Calculated properties

Calculations on BaGa2SiO6 (C2/c) with r²SCAN yield an energy separation between the two highest valence bands of 0.06 eV.
Calculations on Ba2N2I (C2/c) with r2SCAN+rVV10 yield a modulus of the nitrogen nuclear quadrupole coupling e²Qq/h of 2.34 MHz, a highest ν_NQR(N) of 2.06 MHz, an electric field gradient V_zz at I of 9.47 ×10²¹ V/m², a quadrupole asymmetry parameter for iodine of 0.46, a modulus of the iodine nuclear quadrupole coupling e²Qq/h of 158 MHz and a highest ν_NQR(I) of 45.5 MHz.
With HSE, we obtain for a film of tetragonal ZnSnAs2 (100) on tetragonal MgGeP2 (001) (remark: not checked against measurements) an E_v(ZnSnAs2) - E_v(MgGeP2) of 0.77 eV and an E_c(ZnSnAs2) - E_c(MgGeP2) of -0.65 eV.
Calculations on RbYZnBr6 (P312) with r2SCAN+rVV10 shifted to the HSE06 gap yield a real part of the refractive index at 589 nm with the electric field perpendicular to c of 1.84 and a refractive index at 589 nm for light polarized along c of 1.80.
Calculations on the Si0.9375Ge0.0625–Si0.71875Ge0.28125 heterointerface, strained to Si (001) with HSE06+SOC yield an E_c(Si0.71875Ge0.28125) - E_c(Si0.9375Ge0.0625) of 0.072 eV, an E_v(Si0.9375Ge0.0625) - E_v(Si0.71875Ge0.28125) of -0.231 eV, a calculated E_g(Si0.9375Ge0.0625) of 1.073 eV and a calculated E_g(Si0.71875Ge0.28125) of 0.915 eV.
Calculations on the zinc gold fluoride ZnAuF6 (P21/c) with r²SCAN yield a Θ_CW of -16 K.
With r2SCAN with HSE06 band edges, we obtain for N vacancy in BeCN2 (I-42d) (remark: further charges may be stable) a ZPL for capture of a valence-band hole (initial charge state 0) of 4.05 eV, a relaxation energy for hole capture in charge state 0 of 1.88 eV, an average phonon energy for hole capture in charge state 0 of 104 meV, a classical barrier ΔE_b for non-radiative hole capture in the 0 charge state of 0.63 eV, an emission maximum assuming radiative hole capture by a center of charge 0 of 2.17 eV and a free-to-bound emission linewidth at room temperature (hole capture in charge state 0) of 1.06 eV.
With r2SCAN+rVV10, we obtain for Si40B46C14 glass (at.%, ρ = 2.492 g/cm³) (remark: a learned potential made the glass) a Young's modulus E of 192.966 GPa, a mean bond length ⟨d⟩ of 1.964 Å, a formation energy of 0.305 eV per atom and a pressure P of -2.189 GPa.